r2SCAN+rVV10 gives amorphous La50Hf20Y16Ta14 oxide (remark: a learned potential made the glass) a harmonic heat capacity (500 K) of 0.364 J/(g K) and a harmonic heat capacity (600 K) of 0.373 J/(g K).
r2SCAN+rVV10 gives amorphous Si0.57C0.291N0.139:H (21 at.% H, density 2.408 g/cm³) (remark: a learned potential made the glass) a harmonic heat capacity (100 K) of 0.196 J/(g K), a harmonic heat capacity (150 K) of 0.369 J/(g K), a harmonic heat capacity (200 K) of 0.533 J/(g K), a harmonic heat capacity (250 K) of 0.676 J/(g K), a harmonic heat capacity (300 K) of 0.796 J/(g K) and a harmonic heat capacity (400 K) of 0.972 J/(g K).
r2SCAN+rVV10 gives amorphous Sr-doped SiO2 (11 cation % Sr) (remark: a learned potential made the glass) a harmonic heat capacity (100 K) of 0.257 J/(g K), a harmonic heat capacity (150 K) of 0.392 J/(g K), a harmonic heat capacity (200 K) of 0.504 J/(g K), a harmonic heat capacity (250 K) of 0.598 J/(g K), a harmonic heat capacity (300 K) of 0.677 J/(g K) and a harmonic heat capacity (400 K) of 0.797 J/(g K).
r2SCAN+rVV10 predicts that amorphous Si32.9Al8.7O17.5N40.9 (remark: a learned potential made the glass) has a harmonic heat capacity (100 K) of 0.183 J/(g K), a harmonic heat capacity (150 K) of 0.338 J/(g K), a harmonic heat capacity (200 K) of 0.481 J/(g K), a harmonic heat capacity (250 K) of 0.604 J/(g K), a harmonic heat capacity (300 K) of 0.708 J/(g K) and a harmonic heat capacity (400 K) of 0.864 J/(g K).
r2SCAN+rVV10 predicts that amorphous Ge8S65Te27 (remark: a learned potential made the glass) has a harmonic heat capacity (500 K) of 0.394 J/(g K) and a harmonic heat capacity (600 K) of 0.398 J/(g K).
r2SCAN gives amorphous molybdenum-tantalum-cobalt-boron (55 at.% Mo, 17 at.% Ta, 11 at.% Co and 17 at.% B) (remark: a learned potential made the glass) a harmonic heat capacity (100 K) of 0.145 J/(g K), a harmonic heat capacity (150 K) of 0.190 J/(g K), a harmonic heat capacity (200 K) of 0.214 J/(g K), a harmonic heat capacity (250 K) of 0.230 J/(g K), a harmonic heat capacity (300 K) of 0.240 J/(g K) and a harmonic heat capacity (400 K) of 0.251 J/(g K).
r2SCAN+rVV10 predicts that amorphous Si0.176C0.824:H (26 at.% H, density 2.072 g/cm³) (remark: a learned potential made the glass) has a harmonic heat capacity (100 K) of 0.208 J/(g K), a harmonic heat capacity (150 K) of 0.379 J/(g K), a harmonic heat capacity (200 K) of 0.549 J/(g K), a harmonic heat capacity (250 K) of 0.713 J/(g K), a harmonic heat capacity (300 K) of 0.866 J/(g K) and a harmonic heat capacity (400 K) of 1.13 J/(g K).
r2SCAN+rVV10 predicts that amorphous La/Ti-doped Al2O3 (16 cation % La and 8 cation % Ti) (remark: a learned potential made the glass) has a harmonic heat capacity (100 K) of 0.202 J/(g K), a harmonic heat capacity (150 K) of 0.334 J/(g K), a harmonic heat capacity (200 K) of 0.446 J/(g K), a harmonic heat capacity (250 K) of 0.536 J/(g K), a harmonic heat capacity (300 K) of 0.607 J/(g K) and a harmonic heat capacity (400 K) of 0.702 J/(g K).
r2SCAN+rVV10 gives amorphous Si24.1Al17.5O26.3N32.1 (remark: a learned potential made the glass) a harmonic heat capacity (500 K) of 0.979 J/(g K) and a harmonic heat capacity (600 K) of 1.04 J/(g K).
r2SCAN+rVV10 gives amorphous Y6.6O63.6Al11.9Si17.9 (remark: a learned potential made the glass) a harmonic heat capacity (500 K) of 0.840 J/(g K) and a harmonic heat capacity (600 K) of 0.887 J/(g K).
r2SCAN+rVV10 predicts that amorphous La-Si-Hf-Ta-O (cation ratio La:Si:Hf:Ta = 61:20:14:5) (remark: a learned potential made the glass) has a harmonic heat capacity (500 K) of 0.400 J/(g K) and a harmonic heat capacity (600 K) of 0.413 J/(g K).
r2SCAN+rVV10 predicts that amorphous Al-doped HfO2 (22 cation % Al) (remark: a learned potential made the glass) has a harmonic heat capacity (100 K) of 0.120 J/(g K), a harmonic heat capacity (150 K) of 0.183 J/(g K), a harmonic heat capacity (200 K) of 0.234 J/(g K), a harmonic heat capacity (250 K) of 0.274 J/(g K), a harmonic heat capacity (300 K) of 0.303 J/(g K) and a harmonic heat capacity (400 K) of 0.341 J/(g K).